Computed values

r2SCAN meta-GGA predicts that Gd on a ZnTe(001) substrate has an interfacial energy of -2.41 J/m^2.
r2SCAN meta-GGA gives Ce2Pt2In (P4/mbm) a distance between the nearest cerium and platinum atoms of 2.90 angstrom and a distance between the nearest platinum and indium atoms of 3.07 angstrom.
HSE06 hybrid DFT predicts that the (001) face of Ba2HgS3 (Pnma) (outermost layer Hg, subsurface S, from the bulk band edges) has an E_vac − E_CBM of 3.7 eV.
HSE06 hybrid DFT predicts that SrCr2F6 (C2/m) has a calculated minimum vertical gap between the valence and conduction bands of 3.91 eV.
r2SCAN+rVV10 predicts that Re2Sb4O13 (P-1) has a heat of formation of -1.6 eV atom⁻¹.
r2SCAN+rVV10 gives NaEu2Te3 (C2/c) an average QTAIM atomic volume of Na of 10.1 Å3, an average QTAIM atomic volume of Eu of 20.9 Å3 and an average QTAIM atomic volume of Te of 49.1 Å3.
r2SCAN+rVV10 predicts that NaCuTeSe3 (P21/m) has a number of 3d electrons per copper atom in filled states of 9.8, a normalized first moment of the occupied Cu 3d projected density of states about EF of -2.29 eV, a number of 5s electrons per tellurium atom in filled states of 2.0, a normalized first moment of the occupied Te 5s projected density of states about EF of -12.21 eV, a number of 5p electrons per tellurium atom in filled states of 3.2 and a number of 4p electrons per selenium atom in filled states of 4.7.
HSE06 hybrid DFT predicts that the (11-20) surface of MnFePdNi (P3m1) (6.4 Å film) has a near-Fermi-level density of states (DOS, window half-width ≈ 0.2 eV) of 0.242 states/eV per atom, a degree of spin polarisation around EF of -14.37 % and a highest spin moment of any atom of 4.036 μ_B.